K2SmYO4 (space group P2/m) by r²SCAN shifted to the HSE06 gap (remark: 4f levels left out) → direct absorption edge (α = 1 μm⁻¹) 5.53 eV, calculated blueshift of the absorption onset from the bandgap 0.15 eV, direct absorption edge (α = 10 μm⁻¹) 5.78 eV, α_direct at λ = 589 nm 0.00 per μm, limiting efficiency of a 0.5-micrometre-thick solar cell based on the direct absorption spectrum 0.0 %
Eu5Si3H (space group I422) by r2SCAN → EFG Vzz (H) 0.06 ×10²¹ V/m², asymmetry parameter of the electric field gradient at H 0.14, unsigned quadrupole coupling constant (QCC) of H 0.0039 MHz, frequency of the uppermost H NQR line 0.0031 MHz
copper titanium telluride Cu4TiTe4 (space group #121) by r2SCAN (remark: without LO-TO splitting) → maximum zone-center phonon frequency (no LO-TO splitting) 281 cm-1
thallium zinc beryllium fluoride TlZnBe3F9 (space group #188) by HSE06 → calculated bandgap energy 6.46 eV
V2PtGa intermetallic (space group #123) by r2SCAN → worst-axis ρ0λ 10.4 ×10⁻¹⁶ Ω m²
As1 C1 La4 (space group #15) by r2SCAN → N(EF) 0.74 per eV per atom
tin mercury zinc sulfide SnHg2Zn2S5 (space group #20) by HSE12s → calculated bandgap energy 0.71 eV
zirconium sulfide Zr2S3 (space group #12) by r2SCAN → K0 84 GPa
zirconium zinc carbide Zr2ZnC (space group #166) by PBEsol → electronic DOS in a window of about ±0.2 eV centered on the Fermi energy 0.338 states/eV per atom, average Fermi velocity 4.545 10⁵ m/s, G_VRH 83.16 GPa, E_VRH 202.7 GPa, elastic modulus C11 279.4 GPa, elastic modulus C12 64.08 GPa
titanium tungsten indium carbide TiWInC (space group #187) by PBEsol → min. optical phonon freq. at Γ (imag. as negative) 59.42 cm-1, phonon-induced electrical resistivity parallel to the basal plane at 300 K 33.98 μΩ cm, ρph(300 K) along c 54.88 μΩ cm, dimensionless electron–phonon coupling λel-ph 0.382, electron MFP at 300 K 4.470 nm
Ni1 O3 Si1 (space group #15) by r²SCAN+U → net magnetization 0.00 Bohr magnetons per atom
nickel iridium oxide NiIr2O6 (space group #150) by r2SCAN → net magnetization 0.19 Bohr magnetons per atom
F8 Ge1 Zn3 (space group #8) by r2SCAN (remark: elastically unstable) → C44 6.8 GPa, C55 9.1 GPa, C66 -0.7 GPa, C15 -7.2 GPa, C25 -0.4 GPa, C35 -0.3 GPa
Y6As2SbBi3 (space group C2/m), at 4 GPa by PBEsol → volume 26.3 A^3/atom
ordered MgBr0.5Cl1.5 (space group #166), Pm_Mg, 3a (0, 0, 0) by r²SCAN+rVV10 with HSE06 band edges (remark: 4f levels left out) → transition level ε(+1/0) measured from the VBM 5.00 eV, transition level ε(+1/0) measured down from the CBM 1.52 eV, transition level ε(0/-1) measured from the VBM 6.20 eV, transition level ε(0/-1) measured down from the CBM 0.32 eV
F4 La2 S1 (space group #166), at 300 kelvin by r2SCAN → phononic part of the thermal conductivity for heat flow along the crystallographic a axis 3.1 W/(m K), lattice contribution to the b-axis thermal conductivity 3.1 W/(m K), κL along c 2.6 W/(m K)
As2 La4 P1 S1 (space group #10) by r²SCAN+rVV10 → C46 20.8 GPa
HfO2/crystalline CdRh interface by r²SCAN with HSE06 band edges (remark: a learned potential made the glass; doubtful) → hole injection barrier 3.306 eV
Zr2Co3RhIn2 intermetallic (space group #224) by r2SCAN → ρ 8.94 g/cc, E_compound − E_competing phases 4 meV per atom, cohesive energy (E_coh) 4.91 eV per atom, density of states at the Fermi level 0.31 per eV per atom
C8H8N8O7 (space group #2) by r²SCAN+rVV10 → volume 9.7 A^3/atom
barium lanthanum gallium telluride Ba2LaGaTe5 (space group #36) by r²SCAN+rVV10 → shortest Ga–Te bond length 2.58 Å, shortest La–Te bond length 3.12 Å, shortest Ba–Te bond length 3.43 Å
Sc4Pd2InGa (space group R-3m) by r2SCAN → intensity reflection coefficient at 450 nm 37 %, intensity reflection coefficient at 550 nm 36 %, intensity reflection coefficient at 633 nm 36 %, intensity reflection coefficient at 650 nm 36 %
Br8 H2 K1 Mo1 (space group #2) by r²SCAN+U+rVV10 → magnetization 0.034 T
CsK3Ag2Sb2 (space group Pm) by PBEsol → CBM effective mass 0.30 m0
CaRhF5 (space group C2/c) by r²SCAN with spin–orbit coupling → valence-band spin-orbit splitting ΔSO 0.14 eV, spin-orbit-induced spin splitting in the valence band 0.00 meV, α (VB spin splitting) 0.00 eV Å, energy separation of the spin-split conduction bands 0.00 meV, conduction-band spin-splitting coefficient α 0.00 eV Å
potassium manganese chloride KMn2Cl6 (space group #12) by r²SCAN+U+rVV10 → volume 26.5 A^3/atom
Ge1 Si1 Y1 (space group #63) by r2SCAN → worst-axis ρ0λ 37.8 ×10⁻¹⁶ Ω m²
calcium lanthanum selenide Ca2LaSe3 (space group #71) by MS-PBEl → calculated bandgap energy 0.00 eV
Ca1 O1 S1 Zn1(11-20) surface (space group #186), 9.3 Å slab by HSEsol → valence band maximum below the vacuum level 5.92 eV
O8 P3 Rb1 (space group #147) by HSE06 → calculated direct gap Eg^dir 7.35 eV, calculated electronic band gap Eg with SOC included 7.21 eV
AuCu I, -2.4% strain applied along the [001] axis by HSE06 → electronic DOS in a window of about ±0.2 eV centered on the Fermi energy 0.216 states/eV per atom
barium cobalt silicide Ba3Co4Si16 (space group #139) by r2SCAN → real part ε1 of the complex permittivity for 633 nm light 2.8, imaginary part of the relative permittivity at 633 nm 20